DFT results

* SrBiVO₅ in P1̄, holes in the valence band: HSE06 + SOC thermoelectric power (TEP) at room temperature with doping of 1e+18 per cubic centimetre 624 μV K⁻¹, thermoelectric power (TEP) at room temperature with doping of 1e+19 per cubic centimetre 427 μV K⁻¹, thermoelectric power (TEP) at room temperature with doping of 1e+20 per cubic centimetre 235 μV K⁻¹, thermoelectric power (TEP) at room temperature with doping of 1e+21 per cubic centimetre 82 μV K⁻¹
* Bi₂S₆O₂₁ in P1̄, CB electrons: r2SCAN + SOC (remark: The electrons are so heavy that they may hop rather than move in bands, which the calculation assumes) thermoelectric power (TEP) at room temperature with doping of 1e+18 per cubic centimetre -699 μV K⁻¹, thermoelectric power (TEP) at room temperature with doping of 1e+19 per cubic centimetre -500 μV K⁻¹, thermoelectric power (TEP) at room temperature with doping of 1e+20 per cubic centimetre -301 μV K⁻¹, thermoelectric power (TEP) at room temperature with doping of 1e+21 per cubic centimetre -90 μV K⁻¹
* MgZnTeSe in R3m, CB electrons: r2SCAN + SOC thermoelectric power (TEP) at room temperature with doping of 1e+18 per cubic centimetre -260 μV K⁻¹, thermoelectric power (TEP) at room temperature with doping of 1e+19 per cubic centimetre -98 μV K⁻¹, thermoelectric power (TEP) at room temperature with doping of 1e+20 per cubic centimetre -57 μV K⁻¹
* pyrite-type PdN2 in Pa-3, electrons: HSE06 + SOC thermoelectric power (TEP) at room temperature with doping of 1e+18 per cubic centimetre -50 μV K⁻¹, thermoelectric power (TEP) at room temperature with doping of 1e+19 per cubic centimetre -264 μV K⁻¹, thermoelectric power (TEP) at room temperature with doping of 1e+20 per cubic centimetre -156 μV K⁻¹, thermoelectric power (TEP) at room temperature with doping of 1e+21 per cubic centimetre -37 μV K⁻¹
* NaH in Fm3̄m, holes in the valence band: r2SCAN + SOC thermoelectric power (TEP) at room temperature with doping of 1e+18 per cubic centimetre 750 μV K⁻¹, thermoelectric power (TEP) at room temperature with doping of 1e+19 per cubic centimetre 552 μV K⁻¹, thermoelectric power (TEP) at room temperature with doping of 1e+20 per cubic centimetre 356 μV K⁻¹, thermoelectric power (TEP) at room temperature with doping of 1e+21 per cubic centimetre 177 μV K⁻¹
* KHgF₃ in Pm3̄m, CB electrons: HSE06 + SOC thermoelectric power (TEP) at room temperature with doping of 1e+18 per cubic centimetre -373 μV K⁻¹, thermoelectric power (TEP) at room temperature with doping of 1e+19 per cubic centimetre -185 μV K⁻¹, thermoelectric power (TEP) at room temperature with doping of 1e+20 per cubic centimetre -54 μV K⁻¹
* ZnGeO₃ ilmenite, CB electrons: r2SCAN + SOC thermoelectric power (TEP) at room temperature with doping of 1e+18 per cubic centimetre -321 μV K⁻¹, thermoelectric power (TEP) at room temperature with doping of 1e+19 per cubic centimetre -142 μV K⁻¹, thermoelectric power (TEP) at room temperature with doping of 1e+20 per cubic centimetre -38 μV K⁻¹
* rhombohedral BaBiO₃, CB electrons: r2SCAN + SOC (remark: The undoped crystal's own electrons and holes change the coefficient by 10 μV/K or more up to 10¹⁸ per cm³ at 300 K, up to 10¹⁹ at 600 K and up to 10²⁰ at 900 K, and the second set's often at heavier doping and lower temperature too. Those values hang on the gap, and on giving electrons and holes the same relaxation time. r2SCAN usually makes a gap too narrow. HSE06 gives these bands a gap of 0.67 eV) thermoelectric power (TEP) at room temperature with doping of 1e+18 per cubic centimetre -405 μV K⁻¹, thermoelectric power (TEP) at room temperature with doping of 1e+19 per cubic centimetre -232 μV K⁻¹, thermoelectric power (TEP) at room temperature with doping of 1e+20 per cubic centimetre -80 μV K⁻¹, thermoelectric power (TEP) at room temperature with doping of 1e+21 per cubic centimetre -24 μV K⁻¹
* double perovskite Ba₂ScTaO₆, holes in the valence band: r2SCAN + SOC thermoelectric power (TEP) at room temperature with doping of 1e+18 per cubic centimetre 747 μV K⁻¹, thermoelectric power (TEP) at room temperature with doping of 1e+19 per cubic centimetre 549 μV K⁻¹, thermoelectric power (TEP) at room temperature with doping of 1e+20 per cubic centimetre 352 μV K⁻¹, thermoelectric power (TEP) at room temperature with doping of 1e+21 per cubic centimetre 166 μV K⁻¹
* SiSe₂ in P2₁/c, CB electrons: r2SCAN + SOC thermoelectric power (TEP) at room temperature with doping of 1e+18 per cubic centimetre -588 μV K⁻¹, thermoelectric power (TEP) at room temperature with doping of 1e+19 per cubic centimetre -391 μV K⁻¹, thermoelectric power (TEP) at room temperature with doping of 1e+20 per cubic centimetre -206 μV K⁻¹, thermoelectric power (TEP) at room temperature with doping of 1e+21 per cubic centimetre -48 μV K⁻¹
* CuGeAsS in R3m, CB electrons: HSE06 + SOC thermoelectric power (TEP) at room temperature with doping of 1e+18 per cubic centimetre -218 μV K⁻¹, thermoelectric power (TEP) at room temperature with doping of 1e+19 per cubic centimetre -115 μV K⁻¹, thermoelectric power (TEP) at room temperature with doping of 1e+20 per cubic centimetre -85 μV K⁻¹
* Zn₂Ta₂O₇ in C2/m, holes in the valence band: HSE06 + SOC thermoelectric power (TEP) at room temperature with doping of 1e+18 per cubic centimetre 714 μV K⁻¹, thermoelectric power (TEP) at room temperature with doping of 1e+19 per cubic centimetre 515 μV K⁻¹, thermoelectric power (TEP) at room temperature with doping of 1e+20 per cubic centimetre 318 μV K⁻¹, thermoelectric power (TEP) at room temperature with doping of 1e+21 per cubic centimetre 134 μV K⁻¹
* ZrSe₃ in Cmcm, CB electrons: r2SCAN + SOC (remark: The undoped crystal's own electrons and holes change the coefficient by 10 μV/K or more up to 10¹⁸ per cm³ at 600 K and up to 10¹⁹ at 900 K, and the second set's often at heavier doping and lower temperature too. Those values hang on the gap, and on giving electrons and holes the same relaxation time. r2SCAN usually makes a gap too narrow) thermoelectric power (TEP) at room temperature with doping of 1e+18 per cubic centimetre -546 μV K⁻¹, thermoelectric power (TEP) at room temperature with doping of 1e+19 per cubic centimetre -350 μV K⁻¹, thermoelectric power (TEP) at room temperature with doping of 1e+20 per cubic centimetre -172 μV K⁻¹, thermoelectric power (TEP) at room temperature with doping of 1e+21 per cubic centimetre -40 μV K⁻¹
* Cu₂GaAlS₄ in I4̄, holes in the valence band: HSE06 + SOC thermoelectric power (TEP) at room temperature with doping of 1e+18 per cubic centimetre 534 μV K⁻¹, thermoelectric power (TEP) at room temperature with doping of 1e+19 per cubic centimetre 342 μV K⁻¹, thermoelectric power (TEP) at room temperature with doping of 1e+20 per cubic centimetre 183 μV K⁻¹, thermoelectric power (TEP) at room temperature with doping of 1e+21 per cubic centimetre 84 μV K⁻¹
* Pb₆Se₅ in C2/m, holes in the valence band: HSE06 + SOC thermoelectric power (TEP) at room temperature with doping of 1e+18 per cubic centimetre -15 μV K⁻¹, thermoelectric power (TEP) at room temperature with doping of 1e+19 per cubic centimetre -14 μV K⁻¹, thermoelectric power (TEP) at room temperature with doping of 1e+20 per cubic centimetre -1 μV K⁻¹, thermoelectric power (TEP) at room temperature with doping of 1e+21 per cubic centimetre 25 μV K⁻¹
* Ba₂Sr₂Bi₂S in I4/mmm, holes in the valence band: HSE06 + SOC thermoelectric power (TEP) at room temperature with doping of 1e+18 per cubic centimetre 435 μV K⁻¹, thermoelectric power (TEP) at room temperature with doping of 1e+19 per cubic centimetre 244 μV K⁻¹, thermoelectric power (TEP) at room temperature with doping of 1e+20 per cubic centimetre 86 μV K⁻¹, thermoelectric power (TEP) at room temperature with doping of 1e+21 per cubic centimetre 14 μV K⁻¹